First-principles data

Within r2SCAN, Sc3Fe4Ge4 (Immm) is found to have a calculated bandgap energy of 0.00 eV.
Within HSE06, RbCo2F6 (C2/m) is found to have a calculated smallest valence-to-conduction band separation at the same k-point of 0.56 eV.
Within r2SCAN+rVV10, CaLaAsS (R3m) is found to have an E_above_hull of 94 meV/atom, a cohesion energy of 5.21 eV/atom and a density of 4.47 g/cm^3.
Within r2SCAN, the (001) SrCr2As2 surface (I4/mmm) (outermost layer a half layer of Sr, subsurface As) is found to have an on-site magnetic moment μ of the outermost Cr atoms of 3.14 μB.
Y2Rh2Cu (Immm) was studied in r2SCAN, where its unscreened Drude plasma energy equals 4.10 eV, its minimum principal-axis bare plasma energy ħω_p,min equals 3.65 eV, its energy of the lowest-lying plasmon equals 9.88 eV, its solar absorptance of an opaque sample equals 45 %, its luminous transmittance of a 10 nm thick film equals 27 % and its hyperbolic spectral bandwidth Δ(ħω) equals 0.00 eV.
Ba4MgZn (P4/mmm) was studied in r2SCAN, where its unscreened Drude plasma energy equals 2.63 eV, its minimum principal-axis bare plasma energy ħω_p,min equals 1.42 eV, its energy of the lowest-lying plasmon equals 7.36 eV, its plasmonic figure of merit −ε′/ε″ at 633 nm equals 0.63, its solar absorptance of an opaque sample equals 44 % and its luminous transmittance of a 10 nm thick film equals 50 %.
Within SevenNet-l3i5 (machine-learned potential), Si2SO3 (C2) (C2 ordered phase, 54% dissimilar pairs) is found to have a mean atomic volume of 17.1 Å^3/atom.
La3Bi2Te (Immm) was studied in phonons alone in r2SCAN, at 300 K, where its electron MFP at room temperature from r²SCAN equals 10.9 nm.
Ag2MgP2S6 (C2/c) (at 300 K) was studied in r2SCAN+rVV10, where its median group speed of heat-carrying modes in the direction of best heat conduction equals 1.8 km s⁻¹ and its τ_median of heat carriers along the axis of largest κ equals 14 ps.
MgAu4Al (C2/m) was studied in r2SCAN, where its C_abs/V of a small sphere in water (400–700 nm) equals 21 μm²/μm³ and its C_abs/V of a small sphere in water (700–1350 nm) equals 2.6 μm²/μm³.
WCo2 (P63/mmc) was studied in r2SCAN, where its mean atomic volume equals 12.2 Å^3/atom.
Within DD-PBE0, K2TlBiI4Br2 (P1) is found to have a calculated direct gap Eg,dir of 3.311 eV.
Within HSE06, the (010) surface of Au2Ag12In5 (C2/m) (7.7 Å film) (remark: doubtful: it includes the strain energy of another functional's geometry) is found to have a specific surface energy of 0.75 J m⁻².
FePdSb4 (P21/c) (double counting: fixed, kelvin: 600) was studied in PBEsol+DMFT at 600 K with a fixed double counting, where its smaller of the magnetic-ion shares of the valence and conduction band edge states in DMFT, taken as 0 when no gap exists or a wide band sets it equals 0.00 %.
VF4 (Pnnm) was studied in HSE06, where its max. abs. magnetic moment per V atom (within atomic spheres) equals 0.73 μB.
Within r2SCAN, CaMg2Ga (P4/nmm) is found to have a Mg–Ga nearest-neighbor distance of 2.82 Å and a Ca–Ga nearest-neighbor distance of 3.14 Å.
Within HSE06, C12H13ClN2O3 (P21) is found to have a calculated bandgap energy of 4.26 eV.
Within MACE-MPA-0 (machine-learned potential), HfMo6P4 (P-6m2) (at 1.5 GPa) is found to have a mean atomic volume of 14.4 Å^3/atom.
NaCl-type KBr was studied in r2SCAN, where its E_f equals -1.99 eV/atom. As measured, it has a formation enthalpy of -93.7 kcal/mol (NaCl type, 298 K).
In2Al5As6Sb (R3m) (-2.25% biaxial strain in the (0001) plane, other dimensions held) was studied in PBEsol, where its elastic strain energy equals 11.70 meV/atom and its average in-plane normal stress (+ tensile, − compressive) equals -3.560 GPa.
Within r2SCAN + spin-orbit coupling, Cu2CdSiTe2S2 (Fmm2) (remark: The undoped crystal's own electrons and holes change the coefficient by 10 μV/K or more up to 10¹⁸ per cm³ at 600 K and up to 10¹⁹ at 900 K, and the second set's often at heavier doping and lower temperature too. Those values, of which some even have their sign reversed, hang on the gap, and on giving electrons and holes the same relaxation time. r2SCAN usually makes a gap too narrow. HSE06 gives these bands a gap of 1.14 eV) is found to have an intrinsic thermopower at 600 K with a scattering rate proportional to the density of states of -524 μV/K and an intrinsic thermopower at 900 K with a scattering rate proportional to the density of states of -363 μV/K.
LaMgRh4 (F-43m) was studied in r2SCAN, where its La 5d contribution to N(EF) in states per eV per La atom equals 0.46, its La 4f contribution to N(EF) in states per eV per La atom equals 0.047 and its Rh 4d contribution to N(EF) in states per eV per Rh atom equals 0.97.
Fe3OF5 (C2/m) was studied in r2SCAN+U, where its average on-site force constant of Fe equals 220 N/m, its average on-site force constant of O equals 233 N/m and its average on-site force constant of F equals 105 N/m.
SrY2Te4 (Pnma) was studied in r2SCAN+rVV10, where its n-type DOS effective mass equals 0.58 m₀, its conduction band effective density of states Nc at room temperature equals 1.1e+19 per cm³, its energy separation to the next conduction band equals 0.15 eV, its hole effective mass equals 0.55 m₀, its DOS effective mass m*_DOS (holes) equals 0.88 m₀ and its valence band effective density of states Nv at room temperature equals 2.1e+19 per cm³.